First-principles data

With DFT (r2SCAN), we obtain for tetragonal ScMgGe2 [P4/mmm] an interband ε2 (0.5 eV) of 48, an interband ε2 (0.75 eV) of 50, an interband ε2 (1 eV) of 37, an interband ε2 (1.25 eV) of 31, an interband ε2 (1.5 eV) of 20 and an interband ε2 (2 eV) of 16.

Calculations on ScNi6Ge4 [P-6m2] with DFT (r2SCAN) yield an interband ε2 (3 eV) of 15 and an interband ε2 (5 eV) of 9.8.

Calculations on tetragonal YZrSb [P4/nmm] with r2SCAN+rVV10 yield an interband ε2 (0.5 eV) of 30, an interband ε2 (0.75 eV) of 25, an interband ε2 (1 eV) of 22, an interband ε2 (1.25 eV) of 20, an interband ε2 (1.5 eV) of 18 and an interband ε2 (2 eV) of 11.

Calculations on orthorhombic Y3ReB7 [Cmcm] with DFT (r2SCAN) yield an interband ε2 (0.5 eV) of 25, an interband ε2 (0.75 eV) of 17, an interband ε2 (1 eV) of 20, an interband ε2 (1.25 eV) of 20, an interband ε2 (1.5 eV) of 15 and an interband ε2 (2 eV) of 13.

Calculations on tetragonal Ru2SnSi [P4/mmm] with DFT (r2SCAN) yield an interband ε2 (0.5 eV) of 44, an interband ε2 (0.75 eV) of 19, an interband ε2 (1 eV) of 15, an interband ε2 (1.25 eV) of 17, an interband ε2 (1.5 eV) of 16 and an interband ε2 (2 eV) of 19.

Calculations on tetragonal Cu2Au2Sb [P4/mbm] with DFT (r2SCAN) yield an interband ε2 (3 eV) of 12 and an interband ε2 (5 eV) of 6.1.

With DFT (r2SCAN), we obtain for SrZn5 [P6/mmm] an interband ε2 (0.5 eV) of 91, an interband ε2 (0.75 eV) of 22, an interband ε2 (1 eV) of 16, an interband ε2 (1.25 eV) of 16, an interband ε2 (1.5 eV) of 22 and an interband ε2 (2 eV) of 24.

Calculations on tetragonal La2Au2Bi [P4/mbm] with r2SCAN+rVV10 yield an interband ε2 (3 eV) of 11 and an interband ε2 (5 eV) of 6.8.

With DFT (r2SCAN), we obtain for monoclinic Ca2Mg3Si4 [C2/m] an interband ε2 (0.5 eV) of 24, an interband ε2 (0.75 eV) of 18, an interband ε2 (1 eV) of 13, an interband ε2 (1.25 eV) of 11, an interband ε2 (1.5 eV) of 12 and an interband ε2 (2 eV) of 17.

Calculations on orthorhombic Ca6RhAg5 [Cmmm] with DFT (r2SCAN) yield an interband ε2 (0.5 eV) of 25, an interband ε2 (0.75 eV) of 23, an interband ε2 (1 eV) of 28, an interband ε2 (1.25 eV) of 18, an interband ε2 (1.5 eV) of 11 and an interband ε2 (2 eV) of 7.7.

Calculations on hexagonal MgNi6As4 [P-6m2] with DFT (r2SCAN) yield an interband ε2 (3 eV) of 12 and an interband ε2 (5 eV) of 8.6.

Calculations on cubic ZrRhZnIn [F-43m] with DFT (r2SCAN) yield an interband ε2 (0.5 eV) of 0.20, an interband ε2 (0.75 eV) of 0.10, an interband ε2 (1 eV) of 22, an interband ε2 (1.25 eV) of 52, an interband ε2 (1.5 eV) of 45 and an interband ε2 (2 eV) of 17.

With DFT (r2SCAN), we obtain for monoclinic Sc4CTe2S [P2/m] an interband ε2 (3 eV) of 8.7 and an interband ε2 (5 eV) of 8.7.

With DFT (r2SCAN), we obtain for cubic CuAl2S4 [Fd-3m] an interband ε2 (3 eV) of 0.42 and an interband ε2 (5 eV) of 2.1.

Calculations on monoclinic La4Cu2Au5 [P2/m] with DFT (r2SCAN) yield an interband ε2 (0.5 eV) of 88, an interband ε2 (0.75 eV) of 50, an interband ε2 (1 eV) of 37, an interband ε2 (1.25 eV) of 27, an interband ε2 (1.5 eV) of 17 and an interband ε2 (2 eV) of 11.

Calculations on tetragonal VWN [P4/nmm] with DFT (r2SCAN) yield an interband ε2 (0.5 eV) of 80, an interband ε2 (0.75 eV) of 64, an interband ε2 (1 eV) of 39, an interband ε2 (1.25 eV) of 24, an interband ε2 (1.5 eV) of 20 and an interband ε2 (2 eV) of 25.